Calculated properties

With G0W0 from r2SCAN, with spin-orbit coupling where it matters, at 300 K, we obtain for VKO3 (#57) a valence-band density of states mass from G₀W₀ of 7.44 m₀.